Calculated properties

Formula	Space group	System	Method	Remark	Result
Ir3Zn	No. 123	-	HSE06 hybrid DFT	doubtful: it includes the strain energy of another functional's geometry	E_form -0.09 eV per atom
alluaudite Na2Fe3(PO4)3	-	-	r2SCAN+U	-	nearest-neighbour P–O distance 1.53 angstrom; nearest-neighbour Fe–O distance 1.95 angstrom; nearest-neighbour Na–O distance 2.32 angstrom
Ag2RuF8	No. 12	-	r2SCAN meta-GGA	-	E_form -1.67 eV per atom
Pd3Au2Ga	No. 65	-	r2SCAN meta-GGA	-	nearest-neighbour Pd–Ga distance 2.62 angstrom; nearest-neighbour Pd–Au distance 2.70 angstrom
orthorhombic yttrium manganite	No. 62	(201) surface plane	r2SCAN meta-GGA	may be polar	E_surf 1.35 J/m2
Sr2Pt4ZnGa3	No. 115	-	r2SCAN meta-GGA	-	CIE L* 82; a* -2; color parameter b* 8; C* value in CIELAB color space 8
AgAlSeS	No. 9	-	HSE06 hybrid DFT	-	E_form -0.83 eV per atom
InSn	No. 123	under 2 GPa pressure	optB88-vdW	-	average volume per atom 27.9 Å³ per atom